First-principles data

Calculations on orthorhombic LaNi (Cmcm) with r2SCAN meta-GGA yield a DOS at the Fermi level of 0.79 per eV per atom.
With r2SCAN meta-GGA, we obtain for monoclinic ordered ScHf2.5Zr2.5 (C2/m) a DOS at the Fermi level of 1.41 per eV per atom.
Calculations on orthorhombic CaZr2S4 (Cmcm) with r2SCAN meta-GGA yield a DOS at the Fermi level of 0.36 per eV per atom.
With r2SCAN meta-GGA, we obtain for YbNiGa (Pnma) a DOS at the Fermi level of 1.08 per eV per atom.
With r2SCAN meta-GGA, we obtain for tetragonal VCr2 (I4/mmm) a DOS at the Fermi level of 0.65 per eV per atom.
With r2SCAN meta-GGA, we obtain for orthorhombic ordered Ba0.5Sr0.5Cu2 (Immm) a DOS at the Fermi level of 0.38 per eV per atom.
With r2SCAN meta-GGA, we obtain for tetragonal SrGa3Al (I4mm) a DOS at the Fermi level of 0.20 per eV per atom.
Calculations on monoclinic LaAuSi3 (P2/m) with r2SCAN meta-GGA yield a DOS at the Fermi level of 0.22 per eV per atom.
With r2SCAN meta-GGA, we obtain for monoclinic TaPt8Ga2 (C2/m) a DOS at the Fermi level of 0.68 per eV per atom.
Calculations on orthorhombic YbPtGe2 (Immm) with r2SCAN meta-GGA yield a DOS at the Fermi level of 0.53 per eV per atom.
Calculations on monoclinic Ba2Cu4Zn5 (C2/m) with r2SCAN meta-GGA yield a DOS at the Fermi level of 0.43 per eV per atom.
Calculations on orthorhombic Ag2Au8Zn3 (Cmmm) with r2SCAN meta-GGA yield a DOS at the Fermi level of 0.26 per eV per atom.
Calculations on rhombohedral TbAu3Al7 (R-3c) with r2SCAN meta-GGA yield a DOS at the Fermi level of 0.18 per eV per atom.
With r2SCAN+rVV10, we obtain for monoclinic Rb2U2SnSe6 (C2/m) a DOS at the Fermi level of 0.21 per eV per atom.
With r2SCAN meta-GGA, we obtain for tetragonal BaAu2GaSn (P4/nmm) a DOS at the Fermi level of 0.54 per eV per atom.
With r2SCAN meta-GGA, we obtain for hexagonal Tm3Mn3Ga2Si (P-62m) a DOS at the Fermi level of 0.44 per eV per atom.
Calculations on Ni2Rh4IrPt (P4/mmm) with r2SCAN meta-GGA yield a DOS at the Fermi level of 1.21 per eV per atom.
Calculations on ErMn6Ge6 (P6/mmm) with r2SCAN meta-GGA yield a DOS at the Fermi level of 0.24 per eV per atom.
With r2SCAN meta-GGA, we obtain for B2 TmMg a DOS at the Fermi level of 1.10 per eV per atom.
With r2SCAN meta-GGA, we obtain for monoclinic Pd6Cu3Sn (P21/m) a DOS at the Fermi level of 0.34 per eV per atom.
Calculations on tetragonal HfTi2Ga2 (P4/mbm) with r2SCAN meta-GGA yield a DOS at the Fermi level of 0.75 per eV per atom.
With r2SCAN meta-GGA, we obtain for cubic Pt7Zn (Fm-3m) a DOS at the Fermi level of 1.16 per eV per atom.
With r2SCAN meta-GGA, we obtain for rhombohedral Ni4Ga3Si (R3) a DOS at the Fermi level of 0.24 per eV per atom.
Calculations on tetragonal IrPt2Al3 (P4/mmm) with r2SCAN meta-GGA yield a DOS at the Fermi level of 0.30 per eV per atom.
Calculations on TiNb2V (P4/mmm) with r2SCAN meta-GGA yield a DOS at the Fermi level of 1.20 per eV per atom.
Calculations on Ca2Pd2Ag3 (C2/m) with r2SCAN meta-GGA yield a DOS at the Fermi level of 0.32 per eV per atom.
Calculations on cubic CeV2Al20 (Fd-3m) with r2SCAN meta-GGA yield a DOS at the Fermi level of 0.38 per eV per atom.
With r2SCAN meta-GGA, we obtain for orthorhombic YbPdIn2 (Cmcm) a DOS at the Fermi level of 0.73 per eV per atom.
Calculations on Ba5Ga5Pb (P-6m2) with r2SCAN meta-GGA yield a DOS at the Fermi level of 0.35 per eV per atom.
With r2SCAN meta-GGA, we obtain for Mg2Pd6Cu (P42/mnm) a DOS at the Fermi level of 0.21 per eV per atom.
Calculations on orthorhombic Sc6Ni2In (Immm) with r2SCAN meta-GGA yield a DOS at the Fermi level of 0.94 per eV per atom.
With r2SCAN meta-GGA, we obtain for orthorhombic ZrRu6Al5 (Immm) a DOS at the Fermi level of 0.79 per eV per atom.